Calculated properties

LiSr3Ni2N3 (Cccm), double counting: fixed, bands: r2scan, kelvin: 600 | r2SCAN+DMFT at 600 K with a fixed double counting | relative DMFT spectral weight of the magnetic ions at the poorer gap edge (taken as 0 for no gap or a gap set by a wide band): 0.00 %
W2IrRh (I4/mmm), (100) face, t_film = 5.8 Å | r2SCAN+D3(BJ) | work function φ: 4.67 eV
Ca9CdO10 (C2/m), native O interstitial | r2SCAN with HSE06 band edges | (0/+) defect level above the top of the valence band: 0.68 eV | (0/+) defect level below the bottom of the conduction band: 4.41 eV | (2-/0) defect level above the top of the valence band: 3.32 eV | (2-/0) defect level below the bottom of the conduction band: 1.77 eV
ScTi2AuN (P4/mmm) | DFT-r2SCAN | modulus of the titanium nuclear quadrupole coupling e²Qq/h: 53.2 MHz | highest NQR transition frequency for Ti: 11.3 MHz | nitrogen electric field gradient (V_zz): 0.43 ×10²¹ V/m² | (V_xx − V_yy)/V_zz at the N site: 0.12 | modulus of the nitrogen nuclear quadrupole coupling e²Qq/h: 0.214 MHz | highest NQR transition frequency for N: 0.167 MHz
VPd3 (Pm-3m), Sr substituting for vanadium, 1 of 8 replaced | PBEsol+DMFT | highest long-lived on-site d-electron moment in the paramagnetic (PM) phase: 1.820 Bohr magnetons | highest instantaneous on-site magnetic moment of the d electrons: 2.501 Bohr magnetons
PtNiAl2 (I-4m2) | DFT-r2SCAN | density of states within about 0.2 eV of the Fermi energy: 0.227 states/eV per atom | avg. Fermi velocity v_F: 8.146 10⁵ m/s | G_VRH: 54.78 GPa | Young's modulus (Voigt–Reuss–Hill average): 149.9 GPa | E − E(Fm-3m): 53.32 meV per atom | Voigt-Reuss-Hill Poisson ratio ν_VRH: 0.368
Bi4As3S (Pm), (001) surface, ending in Bi over 2 As and, on the other side, ending in Bi over AsS | r2SCAN+rVV10 | mean surface excess energy per unit area: 0.52 J m-2 | half the trace of the mean surface stress tensor (tensile positive): 1.1 N/m
NbRu2Mg (Fm-3m) | PBEsol+DMFT | highest long-lived on-site d-electron moment in the paramagnetic (PM) phase: 0.068 Bohr magnetons | highest instantaneous on-site magnetic moment of the d electrons: 1.696 Bohr magnetons | m*/m_band: 1.128
hcp Y (P63/mmc) | LAK | effective isotropic shear modulus μ: 29.3 GPa | polycrystalline elastic modulus E: 71.6 GPa | orientation-averaged Poisson's ratio: 0.222 | C11: 83.2 GPa | C12: 30.6 GPa | C13: 15.5 GPa [expt.: shear modulus 25.6 GPa (hexagonal), Young's modulus 66.3 GPa (hcp, production-grade metal), Poisson's ratio 0.246 (hcp), C11 79.51 GPa (α, hcp, single crystal, 300 K, adiabatic), C12 28.5 GPa (hexagonal, single crystal, 298 K, adiabatic), C13 20 GPa (hexagonal, single crystal, 298 K)]
Mg2Ir3Sn (R-3m) | DFT-r2SCAN | orbital-resolved DOS at E_F for Ir 5d (eV⁻¹ per Ir atom): 0.85 | orbital-resolved DOS at E_F for Sn 5s (eV⁻¹ per Sn atom): 0.071 | orbital-resolved DOS at E_F for Sn 5p (eV⁻¹ per Sn atom): 0.25
C15H12BrFN2O4 (P1) | r2SCAN+rVV10 | elastic stiffness C45: 0.6 GPa | elastic stiffness C46: 0.9 GPa | elastic stiffness C56: -0.5 GPa
Si2N2O, diffusion of the C_N-Vac_N complex, orthorhombic, q=0 | CCSD(T) embedded in RPA+ (remark: this method missed its lab check) | E_m along [0 0 1]: 5.77 eV
MoRu2Ni2 (I4mm) | PET-OMat-S (machine-learned potential) | volume per atom: 13.0 Å3/atom
SrCa2WO6 (R3), at T = 600 K | DFT-r2SCAN | 50% thermal conductivity accumulation frequency at 100 nm grain size: 59 cm^-1 | 90% thermal conductivity accumulation frequency at 100 nm grain size: 158 cm^-1
Sc4HfAu5 (P4/mmm) | DFT-r2SCAN | density of states at the Fermi level: 0.64 per eV per atom
CrCoAlB2 (Amm2) | DFT-r2SCAN (remark: metallic, and in good metals electrons carry most of the heat) | B/G: 1.39 | v_l: 8.21 km s⁻¹ | shear wave velocity: 4.97 km s⁻¹ | Debye-averaged speed of sound: 5.49 km s⁻¹ | T_D: 779 K | κ_L,min: 2.3 W/(m K)
half-Heusler TiRhSb, holes | r2SCAN + spin-orbit coupling (remark: The undoped crystal's own electrons and holes change the coefficient by 10 μV/K or more up to 10¹⁹ per cm³ at 900 K, and the second set's often at heavier doping and lower temperature too. Those values hang on the gap, and on giving electrons and holes the same relaxation time) | (S²σ/τ)_max at T = 300 K: 15 ×10¹⁰ W/(m K² s) | (S²σ/τ)_max at T = 600 K: 48 ×10¹⁰ W/(m K² s) | (S²σ/τ)_max at T = 900 K: 87 ×10¹⁰ W/(m K² s)
ZnRh2Se4 (Fd-3m) | DFT-r2SCAN | zinc electric field gradient (V_zz): 0.00 ×10²¹ V/m² | rhodium electric field gradient (V_zz): -4.53 ×10²¹ V/m² | (V_xx − V_yy)/V_zz at the Rh site: 0.00 | selenium electric field gradient (V_zz): 4.30 ×10²¹ V/m² | (V_xx − V_yy)/V_zz at the Se site: 0.00
HfO2(101) (P42/nmc)/AgI(110) (F-43m) junction | r2SCAN+rVV10 with HSE06 band edges | valence band step from AgI to HfO2: -2.71 eV | conduction band step from AgI to HfO2: 1.32 eV
RbAgUS3 (Cmcm) | r2SCAN+rVV10 shifted to the HSE06 gap | RI (long-wavelength limit): 2.27 | ε_∞: 5.16 | RI at 589 nm: 2.41 | zero-frequency electronic birefringence Δn(0): 0.270 | double refraction for 589 nm light: 0.394 | direct absorption onset at α = 1 μm⁻¹: 2.54 eV
ordered K0.5Na0.5SbSe2 (P-1) | r2SCAN+rVV10 | volume per atom: 28.6 Å3/atom
ZrIr (Cmcm) | DFT-r2SCAN (remark: without LO-TO splitting) | maximum zone-center phonon frequency (no LO-TO splitting): 235 cm^-1
Sr4GaTaO8 (Cmmm) | DFT-r2SCAN | root-mean-square displacement of tantalum atoms along a at 298 K: 0.052 Å | square root of the b-axis mean-square displacement of Ta at 298 K: 0.062 Å | root-mean-square displacement of tantalum along the c axis at 298 K: 0.052 Å | root-mean-square displacement of oxygen atoms along a at 298 K: 0.095 Å | square root of the b-axis mean-square displacement of O at 298 K: 0.086 Å | root-mean-square displacement of oxygen along the c axis at 298 K: 0.095 Å
CaAuAs (P63/mmc) | r2SCAN + spin-orbit coupling (remark: The undoped crystal's own electrons and holes change the coefficient by 10 μV/K or more up to 10²⁰ per cm³ at 300 K, up to 10²⁰ at 600 K and up to 10²⁰ at 900 K, and the second set's often at heavier doping and lower temperature too. Those values hang on the overlap, and on giving electrons and holes the same relaxation time. r2SCAN can close a real gap) | undoped electrical conductivity over relaxation time at 300 K: 25 ×10¹⁸ per Ω m s | undoped electrical conductivity over relaxation time at 600 K: 28 ×10¹⁸ per Ω m s | undoped electrical conductivity over relaxation time at 900 K: 32 ×10¹⁸ per Ω m s